Hf₅Ir₆Zn in Immm by r2SCAN meta-GGA => maximum ρλ over the transport axes 45.2 ×10⁻¹⁶ Ω m²
Mg₃Sn₂ in R3̄c by r2SCAN meta-GGA => maximum ρλ over the transport axes 83.0 ×10⁻¹⁶ Ω m²
La₃SbSe₂ in P3̄m1 by r2SCAN+rVV10 => maximum ρλ over the transport axes 27.6 ×10⁻¹⁶ Ω m²
LuB4 in P4/mbm by r2SCAN meta-GGA => maximum ρλ over the transport axes 39.9 ×10⁻¹⁶ Ω m²
Rh₂SbSr₅ in I4/mcm by r2SCAN meta-GGA => maximum ρλ over the transport axes 57.6 ×10⁻¹⁶ Ω m², degree of transport spin polarisation -4 %
Bi₆O₁₂Ta in R3̄ by r2SCAN meta-GGA => maximum ρλ over the transport axes 78.8 ×10⁻¹⁶ Ω m²
RhIrPt2 in R3m by r2SCAN meta-GGA => maximum ρλ over the transport axes 6.14 ×10⁻¹⁶ Ω m²
Co₂Ir₄Rh₃ in C2/m by r2SCAN meta-GGA => maximum ρλ over the transport axes 18.6 ×10⁻¹⁶ Ω m²
YNp5P6 in C2/m by r2SCAN meta-GGA => maximum ρλ over the transport axes 53.9 ×10⁻¹⁶ Ω m², degree of transport spin polarisation -13 %
La2Ru in Pnma by r2SCAN meta-GGA => maximum ρλ over the transport axes 61.8 ×10⁻¹⁶ Ω m²
ordered Ta₀.₅Nb₂.₅W₂ in P4/mmm by r2SCAN meta-GGA => maximum ρλ over the transport axes 10.1 ×10⁻¹⁶ Ω m²
Ag₆AuMg₅ in Immm by r2SCAN meta-GGA => maximum ρλ over the transport axes 13.1 ×10⁻¹⁶ Ω m²